Calculated properties

Q: What does DFT (r2SCAN) give for Hg₂CdSn₂S₅ in R3m?
A: The unit cell volume (hexagonal axes) is 666.5 Å³, the number of atoms in the cell is 30 and the volume per atom is 22.22 Å³.

Q: What does DFT (r2SCAN) give for PtAuZn₂ in Pmm2?
A: The unit cell volume (Z = 1) is 59.44 Å³.

Task: estimate the DFT (PBEsol) result for Au₅Cu in P6̄2m.
Answer: unit cell volume 97.24 Å³ and number of atoms in the cell 6

Q: What does DFT (PBE) give for ZrNbSb in P4/nmm?
A: The unit cell volume is 127.1 Å³ and the number of formula units Z is 2.

Task: estimate the SevenNet-l3i5 (machine-learned potential) result for Ga₂Ge₂O₇ in C2/c.
Answer: unit cell volume 552.6 Å³, number of formula units Z 4 and volume per atom 12.56 Å³

Task: estimate the DFT (PBEsol) result for Ca₄La₃YZn₄ in Cm (remark: doubtful: it relaxed to a cell whose proportions differ from the given one's by over 8%).
Answer: unit cell volume 682.4 Å³, number of formula units Z 2 and volume per atom 28.43 Å³

Task: estimate the DFT-LDA result for Ag₂CuAsSe₄ in I4̄.
Answer: unit cell volume 371.5 Å³ and number of atoms in the cell 16

Q: What does DFT (r2SCAN) give for Ag₃SiTe₄ in Pmn2₁?
A: The unit cell volume (Z = 2) is 485.9 Å³ and the volume per atom is 30.37 Å³.